Computed values

Mn2B2Ga in Cmmm by r2SCAN meta-GGA → net moment 0.72 μB/atom
Li9Al13Cr6O30 in P2/m by r2SCAN+U → net moment 0.00 μB/atom